Calculated properties

Formula	Symmetry	Theory	Result
ZrTi2CoSi4	Pmm2	LDA	volume of the unit cell 113.9 Å³; number of formula units Z 1
Co3In2O8	C2/m	r2SCAN	cell volume V 269.9 Å³; number of formula units Z 2
TaS2 (tantalum disulfide)	Ama2	r2SCAN+rVV10	unit cell volume 3175 Å³; number of atoms in the cell 156; volume per atom 20.35 Å³
CaRhSn2	Cmcm	r2SCAN	volume of the conventional unit cell (16 atoms) 355.4 Å³
scheelite-type lithium scandium tetrafluoride	-	r2SCAN	unit cell volume (Z = 4) 248.3 Å³; volume per atom 10.35 Å³
Sc3Mg12Zr	P4/mmm	r2SCAN	conventional cell volume 361.3 Å³; number of formula units Z 1
Ni2AgCu5	C2/m	PET-OMat-S (machine-learned potential)	unit cell volume 196.2 Å³; number of formula units Z 2; volume per atom 12.26 Å³
Sc2Pd2Pb	P4/mbm	PET-OMAD-S (machine-learned potential)	cell volume 190.7 Å³; number of formula units Z 2
FeSb2O6	P4_2/mnm	r2SCAN	unit-cell volume (Z = 2) 206.7 Å³
Ba8Mn8O23	Amm2	r2SCAN+U	cell volume V 1070 Å³; number of atoms in the cell 78
Sc2Mg2Ag	I4/mmm	revTPSS	unit cell volume (10 atoms) 217.2 Å³; volume per atom 21.72 Å³
Ge2SnTeS3	Cm	PET-OMAD-S (machine-learned potential)	unit-cell volume 332.2 Å³; number of atoms in the cell 14
CdZn2SeS2	Cc	HSE06	unit-cell volume 545.3 Å³; number of formula units Z 4
TiRuNiSi2	I-4m2	PET-OMAD-S (machine-learned potential)	volume of the unit cell 137.1 Å³; number of atoms in the cell 10
AuAgTe4	P2/c	PBEsol	unit cell volume (Z = 2) 322.7 Å³
ZrAuIn	F-43m	PET-OMAD-S (machine-learned potential)	cell volume (Z = 4) 264.6 Å³